Q: What does r2SCAN meta-GGA give for Cu$_{2}$(AsO$_{4}$)Cl [P2$_{1}$/m, no. 11] (at 300 K)?
A: The frequency ω at which the normalized cumulative κ$_{L}$ reaches 50% is 53 cm⁻¹ and the frequency ω at which the normalized cumulative κ$_{L}$ reaches 90% is 177 cm⁻¹.

Q: What does r2SCAN+rVV10 give for Ba$_{2}$MgUS$_{6}$ [P2$_{1}$/c, no. 14]?
A: The cell volume per atom is 25 Å³/atom.

Task: estimate the r2SCAN+rVV10 with HSE06 band edges result for substitutional carbon on the arsenic site in Ca$_{2}$MgAs$_{2}$ [Cmc2$_{1}$, no. 36] (site 4a at 0 0.18 0.75, in the growth that favours it most) (remark: further charges may be stable).
Answer: midgap formation energy 1.73 eV

Q: What does r2SCAN+rVV10 give for neptunium tetrabromide [P2/c, no. 13]?
A: The spin splitting between the valence band edges is 0.45 eV and the opposite-spin CBM relative to the overall CBM is 0.91 eV.

Q: What does r2SCAN meta-GGA give for Ni$_{2}$AuIn [I$\bar{4}$m2, no. 119]?
A: The Fermi-level density of states g(E$_{F}$) in the presence of SOC is 0.52 per eV per atom.

Task: estimate the the study of a defect (r2SCAN+rVV10, against HSE06's band edges) result for bromine in an interstitial position in CdIn$_{4}$Sb$_{4}$Se [R3m, no. 160].
Answer: defect formation energy at mid-gap under the most favorable growth conditions 1.66 eV and interstitial formation energy at mid-gap (elemental reference) 0.36 eV

Q: What does r2SCAN+rVV10 give for Ba$_{3}$SrPt [C2/m, no. 12]?
A: The Fermi-level density of states g(E$_{F}$) in the presence of SOC is 0.65 per eV per atom.

Q: What does r2SCAN meta-GGA give for BeTeO4 [I-4] (no spin)?
A: The enthalpy of formation is -1.5 eV atom⁻¹.

Q: What does r2SCAN meta-GGA give for Fe3CoAl6 [P4/mmm] (remark: the magnetic order is undecided)?
A: The highest magnetic moment on any atom is 2.22 μ_B, the μ$_{0M}$ is 0.07 T, the spin polarization ratio at the Fermi energy (absolute value) is 14 % and the FM stabilisation energy against the most favourable competing order is -48.4 meV per magnetic atom.

Q: What does r2SCAN meta-GGA give for BaRhAsO$_{6}$ [P312, no. 149] (at 600 K)?
A: The median heat-carrier MFP is 9.7 nm, the median phonon group velocity (heat-carrying modes) is 2.6 km/s and the median lifetime of heat-carrying phonons is 4.3 ps.

Q: What does r2SCAN+rVV10 give for AlCr$_{2}$Te$_{4}$ [Fd$\bar{3}$m, no. 227]?
A: The principal EFG component V$_{zz}$ at the Al site is 0.00 ×10²¹ V/m², the principal EFG component V$_{zz}$ at the Cr site is -0.52 ×10²¹ V/m², the η$_{Q}$(Cr) is 0.00, the unsigned quadrupole coupling constant (QCC) of Cr is 1.90 MHz, the position of the highest-frequency peak in the chromium NQR spectrum is 0.949 MHz and the principal EFG component V$_{zz}$ at the Te site is 21.1 ×10²¹ V/m².

Task: estimate the PET-OMat-S (machine-learned potential) result for Heusler-type trimanganese silicide (-1.2% uniaxial strain along [001]) (remark: without LO-TO splitting).
Answer: highest Γ-point phonon frequency 358 cm⁻¹